DFT results

Heusler Pd2HfSn, neutral v_Pd, under palladium-rich conditions / r2SCAN / defect formation energy: 0.98 eV
pyrochlore Tb2Ru2O7, neutral v_O, 48f site at (0.41, 0.12, 0.12), O-rich conditions / r2SCAN / defect formation energy: 4.13 eV
titanium zinc nitride Ti3Zn3N (Fd-3m), neutral v_N, under nitrogen-rich conditions / r2SCAN / defect formation energy: 4.77 eV
TmAlB4 (Pbam), neutral Tm vacancy, Tm-rich / r2SCAN / defect formation energy: 4.02 eV
zirconium indium sulfide Zr2InS4 (P2/m), neutral v_S (site 1 of 2), 28-atom simulation cell, with respect to the elemental phases / MS1 (remark: doubtful: it includes the strain energy of another functional's geometry) / defect formation energy: 3.58 eV
Hf3Ta2S3Se7 (P3m1), neutral v_S (site 1 of 3), 45-atom simulation cell, with respect to the elemental phases / rVV10 / defect formation energy: 2.96 eV
YBiO3 (Pnma), neutral O vacancy, site 4c at 0.45 0.25 0.65, O-rich / r2SCAN / defect formation energy: 4.48 eV
CH3CsN2O (P212121), neutral N vacancy, site 4a at 0.22 0.69 0.92, N-rich / r2SCAN+rVV10 / defect formation energy: 2.62 eV
BaS2 (C2/c), neutral Ba vacancy, Ba-rich / r2SCAN+rVV10 / defect formation energy: 7.02 eV
Ti2Sn2SSe7 (P3m1), neutral S_Se (site 7 of 7), 36-atom simulation cell, with respect to the elemental phases / optB86b-vdW (remark: doubtful: it includes the strain energy of another functional's geometry) / defect formation energy: -0.34 eV
Zr-Pt-In compound Zr6PtIn (Pm-3), neutral v_Pt, 32-atom simulation cell, with respect to the elemental phases / r2SCAN+SOC (remark: doubtful: it includes the strain energy of another functional's geometry) / defect formation energy: 5.07 eV
SbSiSe3 (R-3), neutral v_Sb, under antimony-rich conditions / r2SCAN+rVV10 / defect formation energy: 0.69 eV
lanthanum lutetium aluminum oxide LaLuAl2O6 (Imm2), neutral v_Lu, 40-atom simulation cell, with respect to the elemental phases / SevenNet-0 (machine-learned potential) / defect formation energy: 11.35 eV
Heusler Ni2ZrSn, neutral v_Ni, under nickel-rich conditions / r2SCAN / defect formation energy: 0.09 eV
Ba2CuO2Cl (R-3m), neutral O vacancy, O-rich / r2SCAN / defect formation energy: 5.16 eV
Y-Ga-Al compound Y6Ga2Al (P-62m), neutral v_Y (12-fold site), 27-atom simulation cell, with respect to the elemental phases / PET-OMat-S (machine-learned potential) / defect formation energy: 1.23 eV